{"compound": "SnS2", "space_group": "No. 227", "method": "DFT (r2SCAN)", "conventional cell volume [Å³]": 1135, "number of formula units Z": 16}
{"compound": "Ag2HgI4", "space_group": "No. 121", "method": "PET-MAD-S 1.6 (machine-learned potential)", "cell volume [Å³]": 535.1, "number of atoms in the cell": 14}
{"compound": "ScAgTe2", "space_group": "No. 160", "method": "SevenNet-0 (machine-learned potential)", "cell volume (hexagonal axes, 12 atoms) [Å³]": 357.3, "volume per atom [Å³]": 29.77}
{"compound": "GaAl2N3", "space_group": "No. 156", "method": "SCAN", "volume of the unit cell (Z = 1) [Å³]": 64.27}